| formula | space group | method | result |
|---|---|---|---|
| RbCs2F3 | Immm, #71 | r²SCAN | energy separation between the two highest valence bands 0.00 eV |
| MnMoWTa | F-43m, #216 | r²SCAN | Ta 5d partial density of states at the Fermi level per eV per Ta atom 0.20; W 5d partial density of states at the Fermi level per eV per W atom 0.19; Mo 4d partial density of states at the Fermi level per eV per Mo atom 0.27; Mn 3d partial density of states at the Fermi level per eV per Mn atom 0.30 |